First-principles data

GaIn3Se4 (R3m), +1.6% uniaxial deformation along [11-20], cell otherwise fixed / rVV10 / lowest zone-center optical phonon frequency (negative if imaginary): 17.83 cm-1
Ga2MgSiAs4 (I-42m), Sn_Ga defect / HSE / charge-state transition level (0/+) referenced to the VBM: 1.54 eV / charge-state transition level (0/+) under the CBM: 0.01 eV